- Ag2InSbSe4 [Fmm2]: PBEsol energy difference ΔE with respect to the I-4 ordered configuration -13.66 meV/atom
- LiHf2Cl6 [P-31m], 1.5 GPa: HSE06 DOS near E_F (about ±0.2 eV) 0.549 states/eV per atom
- Cs2UF6 [P-3m1]: r2SCAN+U density of states effective mass for electrons 35 m_e, N_c at 300 K 5.1e+21 cm^-3, separation between the lowest conduction band and the next one of the same spin 0.00 eV, energy of the opposite-spin conduction band minimum above the CBM 0.55 eV, m_dh* 22 m_e, effective DOS N_v (T = 300 K) 2.6e+21 cm^-3
- ScHfPtCu [F-43m]: r2SCAN DOS at E_F with SOC 0.62 per eV per atom, spin-orbit-corrected cohesive energy E_coh 5.48 eV per atom
- Sr5PtAu [P21/m]: r2SCAN worst-axis ρ_0λ 50.3 ×10⁻¹⁶ Ω m²
- Ba3MgW2O9 [C2]: r2SCAN+U pressure derivative of the band gap -24.4 meV/GPa, calculated volume deformation potential of the band gap a_V 3.44 eV, calculated direct band gap deformation potential ∂E_g,dir/∂ln V 3.22 eV, logarithmic derivative of the magnetic moment with respect to volume 0.49, hydrostatic bulk modulus 141 GPa
- HfRh2P2 [P-3m1], keeping the HfCo2P2 lattice: r2SCAN+rVV10 DOS near E_F (about ±0.2 eV) 0.400 states/eV per atom
- EuBr2·6H2O [P321]: r2SCAN+U mean Eu spin magnetic moment including the spin polarization it induces 7 μ_B